Compound & Symmetry & Case & Theory & Result \\
\hline
tetragonal Ni$_2$Pd$_3$ & P4/nmm & double counting: fixed, bands: pbesol, kelvin: 600 & PBEsol+DMFT at 600 K with a fixed double counting & relative DMFT spectral weight of the magnetic ions at the poorer gap edge (taken as 0 for no gap or a gap set by a wide band) 0.00 % \\
hexagonal LaNiP & P6$_3$/mmc & - & PBEsol+DMFT at 600 K with a fixed double counting & relative DMFT spectral weight of the magnetic ions at the poorer gap edge (taken as 0 for no gap or a gap set by a wide band) 0.00 % \\
cubic Fe$_6$CoPt & Pm-3 & double counting: fixed, bands: r2scan, kelvin: 600 & r2SCAN+DMFT at 600 K with a fixed double counting & relative DMFT spectral weight of the magnetic ions at the poorer gap edge (taken as 0 for no gap or a gap set by a wide band) 0.00 %; mean long-time local moment on iron in dynamical mean-field theory 1.96 Bohr magnetons \\
Ti5VCrSb & Pmm2 & double counting: fixed, bands: pbesol, kelvin: 600 & PBEsol+DMFT at 600 K with a fixed double counting & relative DMFT spectral weight of the magnetic ions at the poorer gap edge (taken as 0 for no gap or a gap set by a wide band) 0.00 % \\
orthorhombic MnFeGa$_2$ & Pmmm & double counting: fixed, bands: pbesol, kelvin: 600 & PBEsol+DMFT at 600 K with a fixed double counting & relative DMFT spectral weight of the magnetic ions at the poorer gap edge (taken as 0 for no gap or a gap set by a wide band) 0.00 %; mean long-time local moment on manganese in dynamical mean-field theory 2.97 Bohr magnetons \\
orthorhombic ScZrMnB$_6$ & Pbam & double counting: fixed, kelvin: 600 & PBEsol+DMFT at 600 K with a fixed double counting & relative DMFT spectral weight of the magnetic ions at the poorer gap edge (taken as 0 for no gap or a gap set by a wide band) 0.00 %; mean long-time local moment on manganese in dynamical mean-field theory 0.30 Bohr magnetons \\
NaCl-type MnN & - & - & PBEsol+DMFT at 600 K & relative DMFT spectral weight of the magnetic ions at the poorer gap edge (taken as 0 for no gap or a gap set by a wide band) 0.00 %; mean long-time local moment on manganese in dynamical mean-field theory 3.71 Bohr magnetons \\
La3Ni2B2N3 & I4/mmm & - & r2SCAN+DMFT at 600 K with a fixed double counting & relative DMFT spectral weight of the magnetic ions at the poorer gap edge (taken as 0 for no gap or a gap set by a wide band) 0.00 % \\